Calculations on SnMgPb2Te4 (R3m) with sX-LDA yield a theoretical lowest direct bandgap of 0.741 eV.
With DFT (r2SCAN), we obtain for Ba2ZrPbO6 (Fm-3m) a theoretical lowest direct bandgap of 2.834 eV.